First-principles data

NaCsGeF<sub>6</sub> (Pbcm, No. 57) | DFT (r2SCAN) | EFG V<sub>zz</sub> (Cs): 2.28 ×10²¹ V/m² | (V<sub>xx</sub> − V<sub>yy</sub>)/V<sub>zz</sub> at the Cs site: 0.96 | magnitude of e²qQ/h at the Cs site: 0.189 MHz | highest-frequency Cs NQR line: 0.036 MHz | EFG V<sub>zz</sub> (Na): 0.32 ×10²¹ V/m² | (V<sub>xx</sub> − V<sub>yy</sub>)/V<sub>zz</sub> at the Na site: 0.94
(0001) Fr<sub>3</sub>As surface (P6<sub>3</sub>/mmc, No. 194), t<sub>film</sub> = 11.3 Å | DFT-PBEsol | density of states within about 0.2 eV of the Fermi energy: 0.722 states/eV per atom
Y2Sc3Pt4 (P21/c) | DFT (r2SCAN) | EFG V<sub>zz</sub> (Y): -2.10 ×10²¹ V/m² | (V<sub>xx</sub> − V<sub>yy</sub>)/V<sub>zz</sub> at the Y site: 0.84
SnSr<sub>3</sub>Se<sub>4</sub> (P4/mmm, No. 123) | r2SCAN+rVV10 | B/G: 1.67 | longitudinal acoustic velocity: 4.23 km/s | S-wave velocity V<sub>S</sub>: 2.44 km/s | mean sound speed: 2.71 km/s | characteristic Debye temperature Θ: 261 K | κ<sub>L</sub>,min: 0.53 W/(m·K)
Zn<sub>4</sub>SSe<sub>3</sub> (P3m1, No. 156) | PET-OMat-S (machine-learned potential) | cell volume per atom: 22.8 Å³ per atom
Al2BiSb (I-42d), O on Sb's site | r2SCAN+rVV10 with HSE06 band edges | emission FWHM at 300 K for electron capture in charge state +1: 0.30 eV
RhCsTeO<sub>6</sub> (P312, No. 149) | DFT (r2SCAN) | electron effective mass: 14.00 m_e
hexagonal NiS | HSE06+D3 (remark: D3 may have made this false) | bulk modulus: 121 GPa [expt.: bulk modulus 156 GPa (NiAs type, isothermal, powder XRD)]
Ni<sub>5</sub>ZrB<sub>2</sub> (Immm, No. 71) | DFT (r2SCAN) | hyperbolic window width: 0.00 eV | absorptive part ε<sub>2</sub> of the interband dielectric function averaged from 800 to 2500 nm: 54
GaAlPBi (Pmm2, No. 25) | sX-LDA (remark: doubtful: the gap is so narrow that the bands may be crossed or inverted) | calculated bandgap: 0.02 eV
SnCr<sub>3</sub> (Pm-3n, No. 223), lattice fixed to that of Cr<sub>3</sub>Al | hybrid DFT (HSE06) | density of states within about 0.2 eV of the Fermi energy: 0.494 states/eV per atom | largest local spin magnetic moment μ<sub>spin</sub>: 0.000 μB
AlGaBa<sub>3</sub>Ge<sub>2</sub> (Imm2, No. 44) | DFT (r2SCAN) | energy below which phonons contribute half of the electrical resistivity at 77 K: 11 meV
La2MnAlSi2 (P-3m1) | DFT (r2SCAN) | energy lowering from the most stable collinear to a spiral spin structure: 0.0 meV per magnetic atom | spin-spiral rotation angle per unit length: 0 ° per nm | deviation from collinearity of the nearest mutually rotated spins in the spin spiral: 0.00 degrees
Cs5NaBr6 (C2/m) | hybrid DFT (HSE06) | calculated bandgap: 5.36 eV
PbMgS2 (R-3m) | r2SCAN shifted to the HSE06 gap | index of refraction at 589 nm for light polarized perpendicular to the c-axis: 3.05 | index of refraction for c-polarized light (589 nm): 3.42
C3H4AgN3 (Pna21) | r2SCAN+rVV10 and r2SCAN | C44: 5.7 GPa | C55: 5.5 GPa | C66: 9.4 GPa
GaFe<sub>4</sub>Nb (F-43m, No. 216) | DFT (r2SCAN) | spectral position of the reflectivity minimum: 620 nm | dip reflectivity R<sub>dip</sub>: 53 %
Be<sub>2</sub>CsCl<sub>5</sub> (C2, No. 5) | hybrid DFT (HSE06) (remark: doubtful) | orientationally averaged effective hole mass (harmonic average): 2.321 m_e
Sr2MgTeO6 (C2/m) | hybrid DFT (HSE06) | calculated lowest direct bandgap: 4.58 eV | bandgap calculated with spin–orbit coupling (SOC): 4.59 eV | calculated lowest direct energy gap with spin–orbit effects: 4.59 eV
BaPtO3 (Cmcm) | GLLB-SC | calculated bandgap: 1.57 eV
SrO<sub>3</sub> (Aea2, No. 41), H interstitial | hybrid DFT (HSE06) | (0/−) CTL above the VBM: 0.90 eV | (0/−) CTL below the CBM: 3.59 eV
Fe2NiSi (I4/mmm) | DFT (r2SCAN) | smallest iron–iron separation d<sub>min</sub>: 2.43 Å | minimum nickel–silicon bond distance d<sub>min</sub>: 2.43 Å
Y<sub>3</sub>Ga<sub>2</sub>InN<sub>6</sub> (Amm2, No. 38) | DFT-PBEsol | cell volume per atom: 14.7 Å³ per atom
zinc-blende GaAs (F-43m, No. 216), substitutional Sn on the Ga site complexed with substitutional Sn on the Ga site | hybrid DFT (HSE06) | total magnetization for charge state q = +2: 0 μB
Ir<sub>2</sub>Nb<sub>3</sub>Ti<sub>3</sub> (R32, No. 155) | MACE-MPA-0 (machine-learned potential) | cell volume per atom: 16.4 Å³ per atom
arsenopyrite-type RhSb<sub>2</sub>, at a temperature of 600 K | DFT (r2SCAN) | third- to second-order force ratio F<sub>3</sub>/F<sub>2</sub> in percent at classical thermal displacements: 21 | percent 4-phonon contribution to τ⁻¹ of heat-carrying phonons: 8 | tunnelling contribution as a percentage of thermal conductivity: 2
(NH4)2Cu(PO3F)2·2H2O (C2/m) | hybrid DFT (HSE06) | calculated lowest direct bandgap: 4.34 eV
wurtzite CdTe (P6<sub>3</sub>mc, No. 186), Te vacancy | r2SCAN+rVV10 with HSE06 band edges | (2+/0) CTL above the VBM: 0.76 eV | (2+/0) CTL below the CBM: 0.86 eV
SnBa<sub>2</sub>SbAs (P2<sub>1</sub>/m, No. 11) | r2SCAN+rVV10 | mean Bader basin volume V<sub>Bader</sub> of Ba: 31.4 Å^3 | mean Bader basin volume V<sub>Bader</sub> of Sn: 36.2 Å^3 | mean Bader basin volume V<sub>Bader</sub> of Sb: 51.3 Å^3 | mean Bader basin volume V<sub>Bader</sub> of As: 41.4 Å^3
R32 Ni3Se2(10-11) on P-4m2 InGaP2(100) [zincblende (110)] | r2SCAN+rVV10 | shortest film–substrate distance: 2.20 Å | interface dipole barrier: 0.06 eV
Sc3CSbN (P-3m1) | DFT (r2SCAN) | C11: 239 GPa | C12: 85.9 GPa | C13: 50.0 GPa | C33: 202 GPa | C44: 61.8 GPa | C14: 1.7 GPa
ReMo<sub>2</sub>S<sub>3</sub>Se<sub>3</sub> (Cm, No. 8) | r2SCAN+D3(BJ)+SOC (remark: doubtful: it includes the strain energy of another functional's geometry) | formation enthalpy: -0.69 eV per atom